[PET-MAD-S 1.6 (machine-learned potential)] trigonal Cd2NF (P-3m1): unit cell volume = 58.03 Å³, number of formula units Z = 1
[r²SCAN] rhombohedral Tl6PoO6 (R-3): unit cell volume (hexagonal axes) = 786.6 Å³, number of formula units Z = 3
[MACE-MPA-0 (machine-learned potential)] hexagonal Hf4SnC2As (P-6m2): cell volume V (8 atoms) = 133.2 Å³, volume per atom = 16.64 Å³
[PBEsol] trigonal Sn3SeTe2 (P-3m1): unit cell volume (Z = 2) = 352.8 Å³